When electron carriers in monoclinic SrZnTeO₅ (C2/c) is calculated with r²SCAN + spin-orbit coupling, the Seebeck coefficient at 900 K (doping 1e+18 per cm³) is -509 μV/K, the Seebeck coefficient at 900 K (doping 1e+19 per cm³) is -314 μV/K and the Seebeck coefficient at 900 K (doping 1e+20 per cm³) is -138 μV/K.

When electrons in La3BiO7 (Cmcm) is calculated with HSE06 + spin-orbit coupling, the Seebeck coefficient at 900 K (doping 1e+18 per cm³) is -592 μV/K, the Seebeck coefficient at 900 K (doping 1e+19 per cm³) is -395 μV/K, the Seebeck coefficient at 900 K (doping 1e+20 per cm³) is -206 μV/K and the Seebeck coefficient at 900 K (doping 1e+21 per cm³) is -64 μV/K.

We ran r²SCAN + spin-orbit coupling on holes in elpasolite K₂LiAlF₆ and found that its Seebeck coefficient at 900 K (doping 1e+18 per cm³) is 898 μV/K, its Seebeck coefficient at 900 K (doping 1e+19 per cm³) is 700 μV/K, its Seebeck coefficient at 900 K (doping 1e+20 per cm³) is 501 μV/K and its Seebeck coefficient at 900 K (doping 1e+21 per cm³) is 302 μV/K.

We ran HSE06 + spin-orbit coupling on electron carriers in thortveitite-type Sc₂Ge₂O₇ (C2/m) and found that its Seebeck coefficient at 900 K (doping 1e+18 per cm³) is -671 μV/K, its Seebeck coefficient at 900 K (doping 1e+19 per cm³) is -474 μV/K, its Seebeck coefficient at 900 K (doping 1e+20 per cm³) is -289 μV/K and its Seebeck coefficient at 900 K (doping 1e+21 per cm³) is -148 μV/K.